Computed values

crystal; space group; case; functional; remark; result; measured
monoclinic As4Ca3Cu2Fe2; P2/c; -; r2SCAN meta-GGA; -; magnetic moment 0.00 μB per atom; -
tetragonal CuP2Zr; P4/nmm; -; r2SCAN meta-GGA; -; "shear modulus 68.8 GPa; Young's modulus 178 GPa; Poisson ratio 0.29; density 5.97 g/cm³; hydrostatic bulk modulus 141 GPa; universal anisotropy index 0.05"; -
monoclinic As2GeO4; P21/c; arsenic self-interstitial; HSE06 hybrid DFT; further charges may be stable; "transition level above valence band (0/-1) 1.62 eV; transition level below conduction band (0/-1) 2.36 eV; transition level above valence band (-1/-3) 2.83 eV; transition level below conduction band (-1/-3) 1.15 eV"; -
tetragonal GeSe2; P41212; -; DFT-LDA; -; computed band gap 0.73 eV; GeSe2 (amorphous): optical gap = 2.24 eV (298 K, approximate)